First-principles data

Si27O52 [C2] was studied in a learned potential, harmonic, on a structure that the potential relaxed and DFT didn't, where its ω_upper/ω_lower of the lowest phonon gap (MLIP, 1 if none) equals 1.18, its zero-point vibrational energy (ZPVE) from a machine-learning interatomic potential equals 105.9 meV/atom and its S_vib (298 K, MLIP) equals 1082 J/(mol K).
Within a learned potential, harmonic, on a structure that the potential relaxed and DFT didn't, Sc9Mo8Re3Ge4Si12 [Pm] (element: Ge) is found to have an ω_upper/ω_lower of the lowest phonon gap (MLIP, 1 if none) of 1.03, a zero-point vibrational energy (ZPVE) from a machine-learning interatomic potential of 46.7 meV/atom, a S_vib (298 K, MLIP) of 864 J/(mol K), a Ge phonon band center (MLIP) of 216 cm⁻¹ and a 1D u_rms (Ge, 298 K, ML potential) of 0.060 angstrom.
Within PET-MAD, harmonic, on a structure that the potential relaxed and DFT didn't, La2NbO5 [C2/m] is found to have an ω_upper/ω_lower of the lowest phonon gap (MLIP, 1 if none) of 1.03, a zero-point vibrational energy (ZPVE) from a machine-learning interatomic potential of 53.8 meV/atom and a S_vib (298 K, MLIP) of 182.4 J/(mol K).
SrTi3Ag5 [Cmcm] was studied in PET-MAD, harmonic, on a structure that the potential relaxed and DFT didn't, where its ω_upper/ω_lower of the lowest phonon gap (MLIP, 1 if none) equals 1, its zero-point vibrational energy (ZPVE) from a machine-learning interatomic potential equals 25.3 meV/atom and its S_vib (298 K, MLIP) equals 354.6 J/(mol K).
Sr4Ga11Ge12 [Pm-3n] (element: Sr) was studied in a learned potential, harmonic, on a structure that the potential relaxed and DFT didn't, where its ω_upper/ω_lower of the lowest phonon gap (MLIP, 1 if none) equals 1.04, its zero-point vibrational energy (ZPVE) from a machine-learning interatomic potential equals 25.5 meV/atom, its S_vib (298 K, MLIP) equals 1110 J/(mol K) and its Sr phonon band center (MLIP) equals 52 cm⁻¹.
AuAlSiO4 [R3c] was studied in a learned potential, harmonic, on a structure that the potential relaxed and DFT didn't, where its ω_upper/ω_lower of the lowest phonon gap (MLIP, 1 if none) equals 1.24, its zero-point vibrational energy (ZPVE) from a machine-learning interatomic potential equals 84.5 meV/atom and its S_vib (298 K, MLIP) equals 143.5 J/(mol K).
Zn2BeS3 [Cmc2_1] (element: Be) was studied in a learned potential, harmonic, on a structure that the potential relaxed and DFT didn't, where its ω_upper/ω_lower of the lowest phonon gap (MLIP, 1 if none) equals 1.15, its zero-point vibrational energy (ZPVE) from a machine-learning interatomic potential equals 52.1 meV/atom, its S_vib (298 K, MLIP) equals 144.0 J/(mol K), its Be phonon band center (MLIP) equals 501 cm⁻¹ and its 1D u_rms (Be, 298 K, ML potential) equals 0.092 angstrom.
Na11AgAl4F24 [R3] was studied in a learned potential, harmonic, on a structure that the potential relaxed and DFT didn't, where its ω_upper/ω_lower of the lowest phonon gap (MLIP, 1 if none) equals 1.04, its zero-point vibrational energy (ZPVE) from a machine-learning interatomic potential equals 53.7 meV/atom and its S_vib (298 K, MLIP) equals 952 J/(mol K).
Within PET-MAD, harmonic, on a structure that the potential relaxed and DFT didn't, La3AgO5 [P2_1/m] is found to have an ω_upper/ω_lower of the lowest phonon gap (MLIP, 1 if none) of 1, a zero-point vibrational energy (ZPVE) from a machine-learning interatomic potential of 45.7 meV/atom and a S_vib (298 K, MLIP) of 254.7 J/(mol K).
Within a learned potential, harmonic, on a structure that the potential relaxed and DFT didn't, AuSbF6 [P-1] is found to have an ω_upper/ω_lower of the lowest phonon gap (MLIP, 1 if none) of 1.05, a zero-point vibrational energy (ZPVE) from a machine-learning interatomic potential of 53.1 meV/atom and a S_vib (298 K, MLIP) of 244.8 J/(mol K).
Within PET-MAD, harmonic, on a structure that the potential relaxed and DFT didn't, NiHf2O6 [P321] is found to have an ω_upper/ω_lower of the lowest phonon gap (MLIP, 1 if none) of 1.07, a zero-point vibrational energy (ZPVE) from a machine-learning interatomic potential of 70.6 meV/atom and a S_vib (298 K, MLIP) of 164.7 J/(mol K).
Within PET-MAD, harmonic, on a structure that the potential relaxed and DFT didn't, ZrTi2C [R-3m] is found to have an ω_upper/ω_lower of the lowest phonon gap (MLIP, 1 if none) of 1.12, a zero-point vibrational energy (ZPVE) from a machine-learning interatomic potential of 56.1 meV/atom and a S_vib (298 K, MLIP) of 91.6 J/(mol K).